First-principles data

## Ca2AlSbO6 (P2_1/c)
DFT-HSE06 results
calculated direct band gap: 5.24 eV
calculated E_g^SOC: 5.15 eV
calculated minimum direct band gap with spin-orbit coupling: 5.25 eV

## YScZrO5 (P1)
DFT-r2SCAN results
calculated direct band gap: 4.60 eV

## Li2P2Se6 (C2/m)
DFT-HSE06 results
calculated direct band gap: 2.14 eV
calculated E_g^SOC: 1.95 eV

## Cs2WOF5 (I4mm)
DFT-HSE06 results
calculated direct band gap: 3.15 eV

## GaSiO3 (I4_1/a)
DFT-HSE06 results
calculated direct band gap: 4.42 eV
calculated E_g^SOC: 4.39 eV

## C15H12ClNO2 (C2)
DFT-HSE06 results
calculated direct band gap: 4.77 eV
calculated E_g^SOC: 4.70 eV

## LiVRhGa (F-43m)
DFT-HSE06 results
calculated direct band gap: 1.04 eV
calculated E_g^SOC: 1.01 eV

## C16H11Cl2NOS (P-1)
r2SCAN+rVV10 results
calculated direct band gap: 2.86 eV

## lithium hexafluoroaluminate (C2/m)
r2SCAN0 results
calculated direct band gap: 12.18 eV
theoretical density: 2.89 g/cm^3
energy above the convex hull of competing phases: 48 meV per atom

## Sn2(OH)2Cl6·5H2O (C2/c)
DFT-HSE06 results
calculated direct band gap: 4.98 eV
calculated E_g^SOC: 4.96 eV
calculated minimum direct band gap with spin-orbit coupling: 4.96 eV

## C10H12AgN7O3 (P-1)
r2SCAN+rVV10 results
calculated direct band gap: 2.62 eV

## Rb2IrBrCl5 (I4mm)
DFT-HSE06 results
calculated direct band gap: 1.38 eV

## C2H8CdCl2N4S2 (Pmn2_1)
DFT-HSE06 results
calculated direct band gap: 4.84 eV
calculated E_g^SOC: 4.63 eV

## LiAg3Br4 (I-42m)
DFT-HSE06 results
calculated direct band gap: 3.07 eV
calculated E_g^SOC: 3.00 eV

## CNOF5 (P1)
DFT-HSE06 results
calculated direct band gap: 5.22 eV

## C12H10Br2O6 (P2_1/c)
r2SCAN+rVV10 results
calculated direct band gap: 1.83 eV

## AgCuCdSnSe4 (I-4)
DFT-HSE06 results
calculated direct band gap: 0.61 eV
calculated E_g^SOC: 0.52 eV
calculated minimum direct band gap with spin-orbit coupling: 0.52 eV

## Na2LiCuF6 (P2_1/c)
DFT-HSE06 results
calculated direct band gap: 4.19 eV

## Li5SbS4 (Immm)
DFT-HSE06 results
calculated direct band gap: 2.27 eV
calculated E_g^SOC: 1.83 eV
calculated minimum direct band gap with spin-orbit coupling: 2.21 eV

## NaCd2GaTe4 (Pmn2_1)
DFT-HSE06 results
calculated direct band gap: 1.84 eV
calculated E_g^SOC: 1.57 eV

## La5Gd3O12 (P1)
DFT-HSE06 results
calculated direct band gap: 5.15 eV

## Pb3(IO3)2Cl4 (C2/c)
DFT-HSE06 results
calculated direct band gap: 4.42 eV
calculated E_g^SOC: 4.04 eV
calculated minimum direct band gap with spin-orbit coupling: 4.08 eV

## CsAlTe2 (C2/c)
DFT-HSE06 results
calculated direct band gap: 3.09 eV
calculated E_g^SOC: 2.76 eV

## La4Cu6MnS10 (P-1)
DFT-HSE06 results
calculated direct band gap: 2.64 eV

## MnFeSc2O6 (Pmn2_1)
r2SCAN+U results
calculated direct band gap: 1.75 eV

## TlYbS2 (R-3m)
DFT-r2SCAN results
calculated direct band gap: 0.37 eV
calculated E_g^SOC: 0.00 eV

## LiCa4B3N6 (Im-3m)
DFT-r2SCAN results
calculated direct band gap: 3.54 eV

## KFeIrO6 (C2)
r2SCAN+U results
calculated direct band gap: 0.73 eV

## CuAsSe2 (Pnma)
DFT-HSE06 results
calculated direct band gap: 0.94 eV
calculated E_g^SOC: 0.92 eV

## molybdenum disulfide (P6_3/mmc)
HSE06+D3 results
calculated direct band gap: 2.27 eV
calculated E_g^SOC: 1.22 eV
theoretical density: 5.33 g/cm^3
energy above the convex hull of competing phases: -258 meV per atom
expt.: density 5.06 g/cm³ (molybdenite)

## C11H9ClN2O2 (P-1)
DFT-HSE06 results
calculated direct band gap: 3.93 eV
calculated E_g^SOC: 3.93 eV

## IrPTe (P213)
DFT-r2SCAN results
calculated direct band gap: 1.80 eV
calculated E_g^SOC: 1.03 eV